Calculated properties

Calculations on BaMn$_2$Fe$_4$O$_{11}$ (space group P6$_3$/mmc, no. 194) with r2SCAN+U yield a conventional cell volume of 383.0 Å³ and a number of atoms in the cell of 36.
With r²SCAN, we obtain for GeSe2 (space group I-42d) a conventional cell volume of 338.4 Å³, a number of atoms in the cell of 12 and a volume per atom of 28.20 Å³.
Calculations on ordered Cs$_{0.5}$K$_{0.5}$O (space group P$\bar{6}$2m, no. 189) with r2SCAN+rVV10 yield a conventional cell volume of 249.5 Å³ and a number of atoms in the cell of 12.
With r²SCAN, we obtain for NiCuZnAl (space group Cmm2, no. 35) a conventional cell volume of 97.24 Å³ and a number of formula units Z of 2.
Calculations on CaW3O9 (space group P21/m) with r2SCAN+U yield a conventional cell volume of 325.5 Å³ and a number of formula units Z of 2.
With r²SCAN, we obtain for PdSiS (space group Pca21) a conventional cell volume of 197.4 Å³, a number of formula units Z of 4 and a volume per atom of 16.45 Å³.
Calculations on MgPb$_2$SSe$_2$ (space group P3m1, no. 156) with B3LYP (remark: doubtful: this method may have relaxed the cell to another structure than the given one) yield a conventional cell volume (Z = 1) of 164.7 Å³.
With r2SCAN+SOC, we obtain for RhPdAs (space group P4/nmm, no. 129) a conventional cell volume (Z = 2) of 93.23 Å³.
With r²SCAN, we obtain for ordered CaCd$_{0.75}$Zn$_{0.25}$Hf$_2$O$_6$ (space group P$\bar{1}$, no. 2) a conventional cell volume (80 atoms) of 1057 Å³.
With r²SCAN, we obtain for RaB$_2$C$_2$ (space group P4/mbm, no. 127) a conventional cell volume (Z = 2) of 140.1 Å³.
With GGA-PBE, we obtain for TaNbC$_2$ (space group Cm, no. 8) a conventional cell volume of 270.0 Å³ and a number of formula units Z of 6.
Calculations on Na$_3$MnCl$_6$ (space group P2$_1$/c, no. 14) with r2SCAN+U yield a conventional cell volume of 456.2 Å³ and a number of formula units Z of 2.
Calculations on In$_3$BP$_4$ (space group P$\bar{4}$3m, no. 215) with PET-OMAD-S (machine-learned potential) yield a conventional cell volume (8 atoms) of 169.3 Å³ and a volume per atom of 21.16 Å³.
Calculations on Pb$_4$MgS$_3$Se$_2$ (space group I4mm, no. 107) with optB88-vdW yield a conventional cell volume (20 atoms) of 553.2 Å³ and a volume per atom of 27.66 Å³.
Calculations on Sc$_4$PAsBiSb (space group P2/m, no. 10) with GGA-PBEsol yield a conventional cell volume (8 atoms) of 175.0 Å³.
Calculations on Fe3Si (space group Pm-3n) with r²SCAN yield a conventional cell volume (Z = 2) of 92.88 Å³.
Calculations on InGa$_2$SbN$_4$ (space group P$\bar{4}$2m, no. 111) with LDA yield a conventional cell volume (Z = 1) of 111.0 Å³.
Calculations on CsPbBiCl$_6$ (space group P312, no. 149) with r2SCAN+rVV10 yield a conventional cell volume of 336.1 Å³ and a number of atoms in the cell of 9.
Calculations on Ni4Ir3 (space group I4/mmm) with r²SCAN yield a conventional cell volume (14 atoms) of 172.9 Å³.
With r2SCAN+rVV10, we obtain for Gd3(OH)3S3·H2O (space group Cm) a conventional cell volume of 414.6 Å³ and a number of formula units Z of 2.
With r²SCAN, we obtain for Ta$_2$GeSi$_3$ (space group C2, no. 5) a conventional cell volume of 179.8 Å³ and a number of formula units Z of 2.
With HSE06, we obtain for Li$_2$VI$_3$F (space group Immm, no. 71) a conventional cell volume of 374.4 Å³ and a number of formula units Z of 2.
With r2SCAN+rVV10, we obtain for InSb$_2$Se$_4$Br (space group C2/m, no. 12) a conventional cell volume (Z = 4) of 887.0 Å³ and a volume per atom of 27.72 Å³.
With SevenNet-0 (machine-learned potential), we obtain for NbZrN$_2$ (space group P4/nmm, no. 129) a conventional cell volume of 95.70 Å³ and a number of formula units Z of 2.
With r²SCAN, we obtain for La$_2$Hf$_3$O$_9$ (space group Pmma, no. 51) a conventional cell volume of 802.5 Å³ and a number of formula units Z of 4.
With r2SCAN+rVV10, we obtain for anti-Th3P4-type Tb$_4$Bi$_3$ a conventional cell volume (Z = 4) of 821.0 Å³.
With r²SCAN, we obtain for SrPdTe (space group I4$_1$md, no. 109) a conventional cell volume (12 atoms) of 327.3 Å³.
With GGA-PBE, we obtain for MnSeO$_4$ (space group Cmcm, no. 63) a conventional cell volume (24 atoms) of 330.5 Å³.
With HSE06, we obtain for Na$_6$Li$_2$Co$_5$MnW$_6$O$_{28}$ (space group Cm, no. 8) a conventional cell volume (Z = 2) of 1304 Å³.
With r²SCAN, we obtain for MgBe$_3$Te$_4$ (space group I$\bar{4}$2m, no. 121) a conventional cell volume (Z = 2) of 403.2 Å³.
Calculations on Na$_2$AgCu$_3$O$_6$ (space group C2/m, no. 12) with r2SCAN+U yield a conventional cell volume (Z = 2) of 277.2 Å³ and a volume per atom of 11.55 Å³.
Calculations on Hf5RuRh4 (space group P4/mmm) with r²SCAN yield a conventional cell volume (10 atoms) of 171.4 Å³.